Simulation summary

r2SCAN gives AlAuLa<sub>4</sub> (space group P2<sub>1</sub>/m) a volume of the conventional unit cell (Z = 2) of 364.7 Å³.

MACE-MPA-0 (machine-learned potential) gives MoTiSi<sub>4</sub> (space group F222) a volume of the conventional unit cell (24 atoms) of 329.5 Å³.

LDA gives GaB<sub>2</sub>PAs<sub>2</sub> (space group P3m1) a volume of the conventional unit cell of 93.12 Å³ and a number of atoms in the cell of 6.

r2SCAN predicts that AlCoNd<sub>3</sub>S<sub>7</sub> (space group P6<sub>3</sub>) has a volume of the conventional unit cell (Z = 2) of 526.3 Å³.